Computed values

When Zn3Te2Se (space group Cc) is calculated with r²SCAN+rVV10, the net magnetic moment is 0.00 μB/formula unit.
When TiAl5 intermetallic (space group P6322) is calculated with PBEsol+SOC, the net magnetic moment is 0.95 μB/formula unit.
When La5RuSn3 intermetallic (space group P63/mcm) is calculated with r²SCAN, the net magnetic moment is 0.00 μB/formula unit.
We ran r²SCAN on bismuth phosphide (BiP5) (space group R3) and found that its net magnetic moment is 0.00 μB/formula unit.
We ran r²SCAN on MoTeO6 (space group P-1) and found that its net magnetic moment is 0.00 μB/formula unit.
When Fe5Al2Si (space group Fmmm) is calculated with AM05, the net magnetic moment is 0.00 μB/formula unit.
We ran HSEsol on cesium silver indium chloride double perovskite and found that its net magnetic moment is 0.00 μB/formula unit.
When Cs2Ag (space group P42/mnm) is calculated with r²SCAN, the net magnetic moment is 0.8 μB/formula unit.
We ran r²SCAN+SOC on cobalt tin fluoride (CoSnF6) (space group R-3) (remark: other calculations of this phase find no net moment) and found that its net magnetic moment is 3.00 μB/formula unit.
We ran HSE on RuCo6 (space group R-3) (remark: another spin order may be lower) and found that its net magnetic moment is 12.94 μB/formula unit.
When hafnium chromium nitride (Hf2CrN) (space group P63/mmc) is calculated with GGA-PBEsol (remark: not the ground state), the net magnetic moment is 1.85 μB/formula unit.
When lithium bismuth sulfide (Li5BiS4) (space group Immm) is calculated with HSE, the net magnetic moment is 0.00 μB/formula unit.
When cerium aluminum germanide (CeAl2Ge2) (space group P-3m1) is calculated with GGA-PBEsol (remark: other calculations of this phase find no net moment), the net magnetic moment is 0.87 μB/formula unit.
When RaIBr (space group Pnma) is calculated with r²SCAN+rVV10, the net magnetic moment is 0.00 μB/formula unit.
When Ba2Sr3Ga2 (space group C2/m) is calculated with r²SCAN, the net magnetic moment is 0.32 μB/formula unit.
When Co2TiGa intermetallic (space group Fm-3m) is calculated with rev-vdW-DF2, the net magnetic moment is 1.0 μB/formula unit.
When Sc4Ni3Ir intermetallic (space group Pmmm) is calculated with r²SCAN, the net magnetic moment is 0.00 μB/formula unit.
We ran r²SCAN on Na2Ca2Bi3 intermetallic (space group I213) and found that its net magnetic moment is 0.00 μB/formula unit.
We ran r²SCAN on lead lutetium sulfide (PbLu2S4) (space group Pnma) and found that its net magnetic moment is 0.00 μB/formula unit.
When tistarite (titanium(III) oxide) is calculated with r²SCAN, the net magnetic moment is 0.00 μB/formula unit.
When indium niobium sulfide (In2NbS2) (space group R3m) is calculated with DFT-LDA, the net magnetic moment is 0.00 μB/formula unit.
We ran r²SCAN on Pb2FeV2O8 (space group P21/m) and found that its net magnetic moment is 0.00 μB/formula unit.
We ran r²SCAN on Zr2TiTl intermetallic (space group P4/mmm) and found that its net magnetic moment is 0.00 μB/formula unit.
We ran r²SCAN on CuReO4 (copper(I) perrhenate) (space group I-4) and found that its net magnetic moment is 0.00 μB/formula unit.